Simulation summary

- NbW (Cmmm): MS-B86bl unit-cell volume (4 atoms) 66.37 Å³
- Cd2ScIn3O8 (R-3m): MACE-MPA-0+D3(BJ) (machine-learned potential) unit-cell volume (hexagonal axes) 585.4 Å³, number of formula units Z 3
- BaSrLa2Co4O10 (I4/mmm): SevenNet-l3i5 (machine-learned potential) unit-cell volume 485.2 Å³, number of formula units Z 2
- SrSc2O4 (Fd-3m): rigid-ion Morse (force field) unit-cell volume 806.1 Å³, number of formula units Z 8
- Ca4PCl5 (C2/m): MACE-MPA-0 (machine-learned potential) unit-cell volume (Z = 2) 575.4 Å³, volume per atom 28.77 Å³
- HfMoTi2O8 (P2): PET-OMat-S (machine-learned potential) unit-cell volume 153.1 Å³, number of atoms in the cell 12
- lanarkite-type Pb2MoO5: r2SCAN meta-GGA unit-cell volume 559.6 Å³, number of atoms in the cell 32
- Bi4Se3Te3 (Cm): SCAN+rVV10 unit-cell volume 631.9 Å³, number of atoms in the cell 20
- TiNiAl2 (Fm-3m): DFT (PBE) unit-cell volume (Z = 4) 227.0 Å³, volume per atom 14.19 Å³
- ZrOTe (P4/nmm): rVV10 unit-cell volume (Z = 2) 123.3 Å³, volume per atom 20.55 Å³
- MgAl2S4 (P63mc): r2SCAN+rVV10 unit-cell volume (Z = 2) 287.3 Å³
- As3P (P-3m1): r2SCAN+D3(BJ) unit-cell volume 190.4 Å³, number of atoms in the cell 8
- LiBiTi2O6 (Pmm2): DFT (PBEsol) unit-cell volume (10 atoms) 129.6 Å³
- Re4Fe2PtNi3 (P4mm): PET-OMat-S (machine-learned potential) unit-cell volume (10 atoms) 130.8 Å³
- CaMnCuGe2 (I-4m2): r2SCAN meta-GGA unit-cell volume 182.0 Å³, number of formula units Z 2, volume per atom 18.20 Å³
- MgTaN2 (I4_1/amd): HSE06 hybrid DFT unit-cell volume (Z = 4) 161.3 Å³, volume per atom 10.08 Å³
- LaSn2 (Cmmm): r2SCAN meta-GGA unit-cell volume 356.4 Å³, number of formula units Z 4, volume per atom 29.70 Å³
- Rb3Na6Sb2AsO12 (I222): DFT (PBEsol) unit-cell volume 798.3 Å³, number of atoms in the cell 48
- Y2AlSi2 (Immm): HISS unit-cell volume 201.2 Å³, number of formula units Z 2
- Sn4F4I3Br (Cm): r2SCAN+rVV10 unit-cell volume 618.7 Å³, number of formula units Z 2
- TiFeP (Pnma): r2SCAN meta-GGA unit-cell volume 146.3 Å³, number of formula units Z 4
- K4CuO2Br2 (Ibam): r2SCAN+rVV10 unit-cell volume (Z = 4) 927.4 Å³
- Mg3PdAg2 (P4/mmm): r2SCAN meta-GGA unit-cell volume 103.6 Å³, number of atoms in the cell 6
- Fe4Co2PtNi (C2/m): PET-OMat-S (machine-learned potential) unit-cell volume (Z = 2) 191.9 Å³